Simulation summary

r2SCAN shifted to the HSE06 gap predicts that scheelite-type RuCsO4 has a calculated absorption onset relative to the band gap of 0.08 eV, an optical absorption edge at 10 μm⁻¹ (direct transitions only) of 1.73 eV, a direct-transition absorption coefficient α(589 nm) of 3.3 per μm and an ideal solar cell efficiency for a 0.5 μm thick absorber with direct absorption only of 14.5 %.
AM05 predicts that Sn2Ni3Ag2 [No. 166] has a density of states within about 0.2 eV of the Fermi energy of 0.459 states/eV per atom.
r2SCAN predicts that InAuPr [No. 189] has an ωp (E ∥ a) of 2.1 eV and a plasma frequency ωp along c of 4.4 eV.
r2SCAN gives Al2Zn3Ag3 [No. 12] a ρλ figure of merit along the worst transport axis of 17.9 ×10⁻¹⁶ Ω m².
HSE06 gives Ta2CrO5N [No. 65] a calculated direct band gap of 2.99 eV and a calculated band-gap energy (incl. SOC) of 2.90 eV.
EAM (force field) gives AlCuCo [No. 216] an incompressibility of 113 GPa.
HSE06 gives K3Na2RhF9 [C2/m] a calculated band gap Eg of 1.7 eV.
r2SCAN predicts that Rb2KBa2W2O12As [No. 2] has a modulus of rigidity (G) of 14 GPa and a modulus of elasticity of 35 GPa.
r2SCAN gives Sn3ZnPd4Y2 [No. 115] (remark: metallic, and in good metals electrons carry most of the heat) a B/G of 5.32, a longitudinal wave speed cL of 4.05 km/s, a transverse elastic wave velocity vt of 1.57 km/s, a Debye-averaged speed of sound of 1.78 km/s, a θ_Debye of 193 K and a lower limit of lattice thermal conductivity of 0.53 W m-1 K-1.
r2SCAN with spin–orbit coupling predicts that SrCaZnSbAs [Cmc21] (remark: The undoped crystal's own electrons and holes change the coefficient by 10 μV/K or more up to 10¹⁸ per cm³ at 900 K, and the second set's often at heavier doping and lower temperature too. Those values hang on the gap, and on giving electrons and holes the same relaxation time. r2SCAN usually makes a gap too narrow. HSE06 gives these bands a gap of 0.83 eV) has a Sa (undoped, 300 K) of -180 μV/K, a Sa (undoped, 600 K) of -199 μV/K, a Sa (undoped, 900 K) of -179 μV/K, an intrinsic b-axis thermopower at 300 K of 456 μV/K, an intrinsic b-axis thermopower at 600 K of 286 μV/K and an intrinsic b-axis thermopower at 900 K of 234 μV/K.
r2SCAN+rVV10 shifted to the HSE06 gap predicts that SnCa4Te5 [No. 139] has a real part of the refractive index at 589 nm with the electric field perpendicular to c of 1.83 and an index of refraction for c-polarized light (589 nm) of 3.14.
HSE06 gives NiLa2Ba2Te2O12 [No. 148] a calculated direct band gap of 4.64 eV and a calculated band-gap energy (incl. SOC) of 4.64 eV.